DFT results

r²SCAN predicts that double perovskite Ba2MgWO6 (Fm-3m) has a vibrational entropy (50 K) of 16 J/(mol K), a vibrational entropy (100 K) of 59 J/(mol K), a vibrational entropy (200 K) of 148 J/(mol K), a vibrational entropy (298 K) of 220 J/(mol K), a vibrational entropy (600 K) of 373 J/(mol K) and a vibrational entropy (1000 K) of 496 J/(mol K).
r²SCAN gives Ba4Au2N (P21/m) an energy above hull of 63 meV/atom, a cohesive energy of 3.47 eV/atom, a states at Fermi level of 0.60 per eV per atom, an unenhanced Sommerfeld coefficient of 9.87 mJ/(mol K²), a density of 6.04 g/cm³ and a formation energy with spin-orbit coupling of -0.631 eV/atom.
PBEsol+DMFT gives TiPtAg (P2/m) an electronic heat capacity coefficient γ of 15.084 mJ/(mol K²).
r²SCAN gives NiYZn (Pnma, orthorhombic) an energy above hull of 0.0 meV/atom, a cohesive energy of 3.85 eV/atom, a states at Fermi level of 0.54 per eV per atom, an unenhanced Sommerfeld coefficient of 3.81 mJ/(mol K²) and a density of 6.72 g/cm³.
PBEsol+DMFT predicts that AlFe₂Hf (Fm3̄m, cubic) has an electronic heat capacity coefficient γ of 24.636 mJ/(mol K²).
r2SCAN, harmonic, at constant volume predicts that HfLi₂MgN₈Y₂Zr₃ (P3m1, trigonal) has a harmonic heat capacity at 298 K by r2SCAN of 325 J/(mol K).
r²SCAN predicts that Ni₉Sb₂Si (P4/mmm, tetragonal) has an energy above hull of 40 meV/atom, a cohesive energy of 4.49 eV/atom, a states at Fermi level of 0.64 per eV per atom, an unenhanced Sommerfeld coefficient of 18.0 mJ/(mol K²), a density of 9.34 g/cm³ and a formation energy with spin-orbit coupling of -0.189 eV/atom.
GGA-PBEsol predicts that B₃P₂Sb (Imm2, orthorhombic) has a lowest optical phonon at the zone centre (negative if imaginary) of 171.0 cm⁻¹, a mean linear thermal expansion coefficient at 300 K of 3.512 10⁻⁶/K, a mean Grüneisen parameter at 300 K of 0.758, a heat capacity at constant pressure at 300 K of 97.32 J/(mol K) and an entropy at 298.15 K of 81.72 J/(mol K).
PBEsol+DMFT predicts that MnP-type PdSi (Pnma) has an electronic heat capacity coefficient γ of 1.096 mJ/(mol K²).
PBEsol+DMFT predicts that CoMn₂Ta₂V (Cmcm, orthorhombic) has an electronic heat capacity coefficient γ of 24.702 mJ/(mol K²).
PBEsol+DMFT gives LiNi2 (Fd-3m) an electronic heat capacity coefficient γ of 13.440 mJ/(mol K²).
r²SCAN predicts that Ag₆BaSi₂ (P4/mmm, tetragonal) has an energy above hull of 47 meV/atom, a cohesive energy of 3.30 eV/atom, a states at Fermi level of 0.27 per eV per atom, an unenhanced Sommerfeld coefficient of 5.76 mJ/(mol K²) and a density of 7.82 g/cm³.
r2SCAN, quasi-harmonic to first order, at constant pressure, with the electrons' part, if any predicts that Ca₆O₈Sn (Fm3̄m, cubic) has a heat capacity at constant pressure at 300 K by r2SCAN of 312 J/(mol K).
PBEsol+DMFT gives ZrTiN2 (Pmmn) an electronic heat capacity coefficient γ of 4.060 mJ/(mol K²).
r²SCAN predicts that TiWZn (P4/nmm, tetragonal) has an energy above hull of 135 meV/atom, a cohesive energy of 4.77 eV/atom, a states at Fermi level of 0.68 per eV per atom, an unenhanced Sommerfeld coefficient of 4.80 mJ/(mol K²), a density of 10.49 g/cm³ and a formation energy with spin-orbit coupling of -0.052 eV/atom.
r²SCAN gives wurtzite BP (P63mc) a vibrational entropy (50 K) of 0.2 J/(mol K), a vibrational entropy (100 K) of 1.8 J/(mol K), a vibrational entropy (200 K) of 9.8 J/(mol K), a vibrational entropy (298 K) of 19.2 J/(mol K), a vibrational entropy (600 K) of 44.8 J/(mol K) and a vibrational entropy (1000 K) of 67.8 J/(mol K). As measured, BP (F-43m) has a standard entropy of 27 J/(mol K).